Crystal; Space group; Case; Functional; Result
Li2YScC2; P-4m2; temperature: 300; HSE; "highest principal lattice thermal conductivity at 300 K from the Peierls–Boltzmann equation with the HSE06 hybrid functional 22.40 W/mK; isotropic average of κl at 300 K in the absence of isotopic disorder (HSE06 Boltzmann transport calculation) 21.99 W/mK; four-phonon scattering rate normalized to the total rate for heat-carrying phonons at 300 K (BTE at the HSE06 level) 8.8 %; phonon MFP at 50% of cumulative κL at 300 K from the HSE06 Boltzmann transport equation 58.6 nm; 300 K lattice thermal conductivity (LTC) along a from the Peierls–Boltzmann equation using HSE06 22.40 W/mK; HSE06-BTE κl ∥ b at 300 K 22.40 W/mK"
Na4CuAuAs2; C2/m; -; r²SCAN; "ΔE_hull 0.0 meV per atom; energy of cohesion 2.71 eV/atom; density 4.87 g/cm^3; ΔEf with SOC -0.539 eV/atom"
Ag3Tl2BiO6; C2/m; +1.6% biaxial strain in the (100) plane; GGA-PBEsol; frequency of the lowest Γ-point optical mode (negative values denote imaginary frequencies) 13.67 cm-1
Mn2Ni5Zn2; C2/m; -; r²SCAN; formation energy -0.17 eV/atom
Fr2CuF6; I4/mmm; -; r²SCAN; hole effective mass in the ab plane 28 m₀
Mg5PdAl; P4/mmm; -; r2SCAN-L; atomic volume 20.1 Å^3/atom
GaOF; P4_12_12; -; r²SCAN; hydrostatic bulk modulus 60.1 GPa
C9H12CuN2O7; P-1; -; r2SCAN+rVV10; "copper electric field gradient (Vzz) -13.4 ×10²¹ V/m²; Cu quadrupolar asymmetry parameter ηQ 0.33; modulus of the copper nuclear quadrupole coupling e²Qq/h 71.2 MHz; highest zero-field quadrupole resonance frequency of the Cu nuclei 36.2 MHz"